DFT results

At the r²SCAN level, Sc2Rh5SiB2 in P4/mbm shows a shear modulus of 109 GPa, a Young's modulus of 281 GPa, a Poisson's ratio σ of 0.29, a density of 8.44 g/cm³, a B of 226 GPa and a universal anisotropy index A^U of 0.09. According to r²SCAN, Sr3Ni2Rh7 in R-3m has a shear modulus of 48.5 GPa, a Young's modulus of 129 GPa, a Poisson's ratio σ of 0.33, a density of 8.65 g/cm³, a B of 127 GPa and a universal anisotropy index A^U of 0.20. According to r²SCAN, FeAu2 in I4/mmm has a shear modulus of 32.0 GPa, a Young's modulus of 89.6 GPa, a Poisson's ratio σ of 0.40, a density of 15.6 g/cm³, a B of 148 GPa and a universal anisotropy index A^U of 0.24. At the r2SCAN+rVV10 level, Cs5RbIn2Bi2As2 in Cm shows a shear modulus of 6 GPa and a Young's modulus of 16 GPa. At the r²SCAN level, Sr2Rh5B4 in Fmmm shows a shear modulus of 86.6 GPa, a Young's modulus of 220 GPa, a Poisson's ratio σ of 0.27, a density of 7.76 g/cm³, a B of 160 GPa and a universal anisotropy index A^U of 0.23. According to r2SCAN+rVV10, C18H28MnN6O2S2 in P-1 has a shear modulus of 5.3 GPa, a Young's modulus of 14.0 GPa, a Poisson's ratio σ of 0.31, a density of 1.45 g/cm³, a B of 10.9 GPa and a universal anisotropy index A^U of 4.3. According to PBEsol, Li2SrZn2Si2 in R-3m has a shear modulus of 42 GPa and a Young's modulus of 98 GPa. At the r²SCAN level, TaO in Pm-3m shows a shear modulus of 180 GPa and a Young's modulus of 446 GPa. At the r²SCAN level, Li2Cr2O7 in C2/c shows a shear modulus of 21 GPa and a Young's modulus of 52 GPa. At the r²SCAN level, Mg14Rh6IrCu21 in P1 shows a shear modulus of 49 GPa and a Young's modulus of 129 GPa. According to r2SCAN+D4, ScOBr in R-3m has a shear modulus of 22 GPa and a Young's modulus of 56 GPa. At the r²SCAN level, Ti2Ta2C3 in C2/m shows a shear modulus of 142 GPa, a Young's modulus of 355 GPa, a Poisson's ratio σ of 0.25, a density of 9.82 g/cm³, a B of 231 GPa and a universal anisotropy index A^U of 0.20. According to r²SCAN, Ni3Sn2Se2 in R-3m has a shear modulus of 34.9 GPa, a Young's modulus of 90.8 GPa, a Poisson's ratio σ of 0.30, a density of 7.80 g/cm³, a B of 75.2 GPa and a universal anisotropy index A^U of 0.55. According to r2SCAN+rVV10, Rb5SnP3 in P21/c has a shear modulus of 10 GPa and a Young's modulus of 25 GPa. According to r²SCAN, Sc2Zr3N6 in C2/m has a shear modulus of 130 GPa and a Young's modulus of 319 GPa. According to r²SCAN, AgRuO4 in I41/a has a shear modulus of 18.2 GPa, a Young's modulus of 49.3 GPa, a Poisson's ratio σ of 0.36, a density of 5.85 g/cm³, a B of 55.6 GPa and a universal anisotropy index A^U of 0.31.